First-principles data

1. Si0.56B0.25Ge0.1Li0.09Ox glass: r2SCAN+rVV10 (remark: a learned potential made the glass) material density 2.35 g/cc
2. MnAl2Sn [P63/mmc]: r2SCAN-L computed E_gap 0.0 eV